DFT results

SrCu2F8 in I422 by r2SCAN + SOC (remark: The holes are so heavy that they may hop rather than move in bands, which the calculation assumes) -> intrinsic Seebeck coefficient at 900 K with DOS scattering -220 μV K⁻¹
TiTaC2 in P4/mmm, dilute Rh solute by r²SCAN (remark: it replaces Ti; with a chemical potential of -2.14 eV for the replaced atom) -> ΔH_sol (elemental solute reference) 2.26 eV
tetragonal Ni₂AuIn in P4/mmm by r²SCAN -> interband ε2 averaged over 800–2500 nm 55
trigonal Li₂Sr₃Mg₂Bi₄ in P3̄m1 by r2SCAN shifted to the HSE06 gap + SOC -> long-wavelength refractive index 3.34, electronic dielectric constant 11.2, 589 nm refractive index 4.24, double refraction at long wavelengths 0.177, birefringence value (Δn) at λ = 589 nm 0.378, energy at which direct absorption first reaches 1 per micrometre 0.76 eV
rhombohedral EuAl₂As₂O₇ in R32 by r²SCAN -> in-plane (ab) electron effective mass 0.97 m₀, electron effective mass along c 9.7 m₀
rhombohedral Ti₂InN in R3̄m by PBEsol+DMFT -> largest persistent d-electron local moment in the paramagnet 0.151 μB, instantaneous d-shell moment (maximum over sites) 1.564 μB, quasiparticle mass renormalization 1.238
ZrTiI6 in C2/m by r2SCAN+U+rVV10 -> site-averaged Ti spin moment (incl. induced contributions) 2 μB
ScMg2Pd2 in C2/m by r²SCAN -> absorptive part of the interband relative permittivity at 0.5 eV 30, absorptive part of the interband relative permittivity at 0.75 eV 37, absorptive part of the interband relative permittivity at 1 eV 42, absorptive part of the interband relative permittivity at 1.25 eV 35, absorptive part of the interband relative permittivity at 1.5 eV 27, absorptive part of the interband relative permittivity at 2 eV 14